[r²SCAN] ScCo2Ga (Fm-3m, no. 225): conventional cell volume = 212.5 Å³, number of atoms in the cell = 16
[vdW-DF3-opt2] CsCl-type RuGa: conventional cell volume (2 atoms) = 27.28 Å³, volume per atom = 13.64 Å³
[SCAN] MgGeP2 (I-42d): conventional cell volume = 350.8 Å³, number of atoms in the cell = 16
[r²SCAN] CaLa3Rh2 (C2/m, no. 12): conventional cell volume = 764.9 Å³, number of formula units Z = 4, volume per atom = 31.87 Å³
[HSE06] Cs2PbHfSe4 (P2/m, no. 10): conventional cell volume = 257.9 Å³, number of atoms in the cell = 8
[PBEsol] MoPb2 (P6222, no. 180): conventional cell volume = 193.5 Å³, number of atoms in the cell = 9
[PET-OMat-S (machine-learned potential)] MgMn2Rh3 (P4/mmm, no. 123): conventional cell volume (6 atoms) = 85.58 Å³
[r²SCAN+rVV10] RbRh2Sb2 (I4/mmm, no. 139): conventional cell volume (10 atoms) = 258.3 Å³, volume per atom = 25.83 Å³
[r²SCAN] W3Mn (R-3m) (remark: doubtful): conventional cell volume (hexagonal axes) = 179.0 Å³, number of atoms in the cell = 12
[r²SCAN+U] Rb2MnCrF6 (P4/mmm, no. 123): conventional cell volume (Z = 1) = 151.6 Å³
[PBEsol] Zr4CN3 (R-3m, no. 166): conventional cell volume (hexagonal axes, Z = 3) = 288.8 Å³, volume per atom = 12.03 Å³
[PBE] YScAlN3 (P3m1): conventional cell volume (Z = 1) = 69.22 Å³